## BaV4O9 in P2/c
r2SCANh results
unit cell volume: 334.3 Å³
number of atoms in the cell: 28